DFT results

Q: What does PBEsol+DMFT give for FeZn₂Al₆ (P6̄2m) (-1% (0001) biaxial strain)?
A: The electronic specific-heat coefficient γ is 12.105 mJ/(mol K²).

Task: estimate the r2SCAN+U result for MnSb₂O₆ (manganese(II) antimonate) (C2/m).
Answer: hull distance 60 meV atom⁻¹, total DOS at the Fermi energy 0.12 per eV per atom, unrenormalised electronic heat capacity coefficient 2.52 mJ/(mol K²), volumetric mass density 6.14 g/cm3 and formation energy E_f calculated with spin–orbit coupling (SOC) -1.722 eV per atom

Q: What does r2SCAN+rVV10 give for In₈As₇P (F4̄3m)?
A: The constant-volume heat capacity at 50 K is 144 J/(mol K), the constant-volume heat capacity at 100 K is 264 J/(mol K), the constant-volume heat capacity at 200 K is 354 J/(mol K), the constant-volume heat capacity at 298 K is 378 J/(mol K), the constant-volume heat capacity at 600 K is 394 J/(mol K) and the constant-volume heat capacity at 1000 K is 397 J/(mol K).

Task: estimate the r²SCAN result for TaMoN (P4/nmm).
Answer: constant-volume heat capacity at 50 K 9.9 J/(mol K), constant-volume heat capacity at 100 K 29.4 J/(mol K), constant-volume heat capacity at 200 K 50.7 J/(mol K), constant-volume heat capacity at 298 K 60.9 J/(mol K), constant-volume heat capacity at 600 K 70.8 J/(mol K) and constant-volume heat capacity at 1000 K 73.2 J/(mol K)

Q: What does r²SCAN give for Ni₅AlP₂ (Immm)?
A: The hull distance is 82 meV atom⁻¹, the cohesive energy per atom is 4.68 eV per atom, the total DOS at the Fermi energy is 0.57 per eV per atom, the unrenormalised electronic heat capacity coefficient is 10.72 mJ/(mol K²) and the volumetric mass density is 6.77 g/cm3.

Q: What does r²SCAN give for Hf2MnAg (P4/mmm)?
A: The hull distance is 110 meV atom⁻¹, the cohesive energy per atom is 4.73 eV per atom, the total DOS at the Fermi energy is 0.61 per eV per atom, the unrenormalised electronic heat capacity coefficient is 5.72 mJ/(mol K²), the volumetric mass density is 12.24 g/cm3 and the formation energy E_f calculated with spin–orbit coupling (SOC) is -0.035 eV per atom.

Q: What does r²SCAN give for RhPdSn₂ (Pmc2₁)?
A: The hull distance is 0.0 meV atom⁻¹, the cohesive energy per atom is 4.53 eV per atom, the total DOS at the Fermi energy is 0.31 per eV per atom, the unrenormalised electronic heat capacity coefficient is 2.96 mJ/(mol K²), the volumetric mass density is 9.75 g/cm3 and the formation energy E_f calculated with spin–orbit coupling (SOC) is -0.505 eV per atom.

Q: What does r²SCAN give for MgAg₄Zn₃ (Pmm2)?
A: The hull distance is 53 meV atom⁻¹, the cohesive energy per atom is 2.24 eV per atom, the total DOS at the Fermi energy is 0.26 per eV per atom, the unrenormalised electronic heat capacity coefficient is 4.80 mJ/(mol K²) and the volumetric mass density is 8.33 g/cm3.

Q: What does r²SCAN give for Cr2Pd2C (R-3m)?
A: The hull distance is 100 meV atom⁻¹, the cohesive energy per atom is 4.58 eV per atom, the total DOS at the Fermi energy is 0.72 per eV per atom, the unrenormalised electronic heat capacity coefficient is 8.45 mJ/(mol K²) and the volumetric mass density is 8.92 g/cm3.

Task: estimate the r²SCAN result for YHfTiIr₂ (I4̄m2).
Answer: hull distance 45 meV atom⁻¹, cohesive energy per atom 6.76 eV per atom, total DOS at the Fermi energy 0.87 per eV per atom, unrenormalised electronic heat capacity coefficient 10.20 mJ/(mol K²), volumetric mass density 11.36 g/cm3 and formation energy E_f calculated with spin–orbit coupling (SOC) -0.884 eV per atom

Task: estimate the r²SCAN result for Sc₆Co₂Zn (Immm).
Answer: hull distance 39 meV atom⁻¹, cohesive energy per atom 4.10 eV per atom, total DOS at the Fermi energy 1.05 per eV per atom, unrenormalised electronic heat capacity coefficient 22.41 mJ/(mol K²) and volumetric mass density 4.32 g/cm3

Task: estimate the r2SCAN+rVV10 result for CuPdF4 (P21/c).
Answer: phonon entropy S_ph(50 K) 16.2 J/(mol K), phonon entropy S_ph(100 K) 48.0 J/(mol K), phonon entropy S_ph(200 K) 107.4 J/(mol K), phonon entropy S_ph(298 K) 154.2 J/(mol K), phonon entropy S_ph(600 K) 249.0 J/(mol K) and phonon entropy S_ph(1000 K) 323.4 J/(mol K)